ordered Hf0.5Zr0.5O2 (Pc, No. 7), complex formed by La at the Zr position and Ta at the Hf position, an ordered alloy; r2SCAN (remark: the host may rearrange around La_Zr–Ta_Hf(+2); the host may rearrange around La_Zr(+1)); complex binding energy (positive = bound) for (La_Zr–Ta_Hf)^{+2} formed from La_Zr^{+1} + Ta_Hf^{+1}: 0.04 eV
monoclinic HfO2 (P21/c), Ba on Hf's site next to Nb on Hf's site; HSE06; complex binding energy (positive = bound) for Fermi level in the middle of the gap: 0.75 eV; complex binding energy (positive = bound) for Fermi level at the conduction band minimum: -0.30 eV
tetragonal GeO2, complex formed by Ga at the Ge position and interstitial H; PBE0; complex binding energy (positive = bound) for (Ga_Ge–H_i)^{0} formed from Ga_Ge^{-1} + H_i^{+1}: 0.60 eV
α-quartz SiO2, complex formed by S at the O position and Sn at the Si position; HSE06 (remark: S_O–Sn_Si(+3) may not be converged; S_O(+2) may not be converged; the host may rearrange around S_O(+2)); complex binding energy (positive = bound) for (S_O–Sn_Si)^{+3} formed from S_O^{+2} + Sn_Si^{0} + h⁺: 2.73 eV
beta-Ga2O3 (C2/m, No. 12), complex formed by F at the O position and Ge at the Ga position; HSE06; complex binding energy (positive = bound) for (F_O–Ge_Ga)^{+2} formed from F_O^{+1} + Ge_Ga^{+1}: -0.86 eV; complex binding energy (positive = bound) for (F_O–Ge_Ga)^{0} formed from F_O^{+1} + Ge_Ga^{+1} + 2 e⁻: 0.14 eV
4H-SiC (P6_3mc, No. 186), complex formed by Cl at the C position and interstitial F; r2SCAN; complex binding energy (positive = bound) for (Cl_C–F_i)^{+2} formed from Cl_C^{+3} + F_i^{-1}: 2.10 eV; complex binding energy (positive = bound) for (Cl_C–F_i)^{+1} formed from Cl_C^{+2} + F_i^{-1}: 1.67 eV; complex binding energy (positive = bound) for (Cl_C–F_i)^{0} formed from Cl_C^{+1} + F_i^{-1}: 1.36 eV; complex binding energy (positive = bound) for (Cl_C–F_i)^{-1} formed from Cl_C^{0} + F_i^{-1}: 0.92 eV